Simulation summary

Compound, Space group, Case, Functional, Remark, Result
ScCoB4, Pbam, -, DFT (r2SCAN), -, rigidity modulus 186 GPa; elastic modulus (E) 441 GPa
KLi2I3, P-4m2, -, hybrid DFT (HSE06), -, computed bandgap 4.86 eV
Ba4Zr3TiO12, I4mm, "O vacancy defect, 2a site, fractional coordinates 0, 0, -0.0, growth limit where the defect forms most readily", r2SCAN with HSE06 band edges, "further charges may be stable; By its imaginary polar vibration the perfect crystal would distort at 0 K, and these numbers are for the undistorted form", defect formation energy at mid-gap -2.48 eV
CdZnIn4Se4S4, F-43m, (100) surface, DFT (r2SCAN), may be polar, surface formation energy 0.56 J/m^2
Nb2Mn3Fe, C2, -, DFT (r2SCAN), -, niobium electric field gradient (Vzz) -2.44 ×10²¹ V/m²; Nb-site field-gradient asymmetry parameter 0.33; magnitude of the Nb quadrupole coupling constant 18.9 MHz; highest ν_NQR(Nb) 3.11 MHz; iron electric field gradient (Vzz) -3.54 ×10²¹ V/m²; Fe-site field-gradient asymmetry parameter 0.18
C16H12N2O5Pb, C2/c, -, r2SCAN+rVV10, -, "1L electron affinity 2.17 eV; layer thickness z_max − z_min from atomic coordinates 14.59 Å; bulk interlayer spacing 9.79 Å; d_min (interlayer, atom to atom) 2.33 Å"
BiSeI, P21/m, -, r2SCAN+rVV10, -, m*e (∥ layers) 0.20 m_e; electron DOS mass mde 0.33 m_e; 300 K effective density of conduction-band states NC 4.8e+18 cm⁻³; energy difference between the first and second conduction bands 0.70 eV; mh* 1.6 m_e; effective mass of holes within the layers 1.5 m_e
PtGe2, Fm-3m, "(110) surface, 10.6 Å slab", r2SCAN+SOC, -, average DOS within approximately ±0.2 eV of the Fermi level 0.317 states/eV per atom
SnAl4O7, Pmn21, "Bi incorporated on the Sn sublattice, sublattice concentration 1/4", DFT (PBEsol), doubtful: two programs disagree under PBEsol, max. atomic spin moment ms 0.172 μ_B
SrNiGa, C2/m, -, DFT (r2SCAN), -, PDOS(EF) of strontium 4d orbitals per eV per atom of Sr 0.42; PDOS(EF) of nickel 3d orbitals per eV per atom of Ni 0.59; PDOS(EF) of gallium 4s orbitals per eV per atom of Ga 0.049; PDOS(EF) of gallium 4p orbitals per eV per atom of Ga 0.58
CaCuGaGe2, I-4m2, -, DFT (r2SCAN), -, interband ε2 at 3 eV 17; interband ε2 at 5 eV 8.4
LaMnCoC2, I-4m2, -, DFT (r2SCAN), -, Néel point 641 K; magnetic transition temperature from mean-field theory (MFT) 863 K; Weiss temperature θW 578 K; magnon energy bandwidth 426 meV; spin-wave velocity along the slowest direction 28 km s⁻¹